According to PBEsol, MgAg$_2$SiTe$_4$ (I-42m) has a computed minimum direct band gap of 0.560 eV. According to PBEsol, LiTaOsSi (F-43m) (remark: without LO-TO splitting) has an ω$_{max}$(Γ) of 463 cm-1.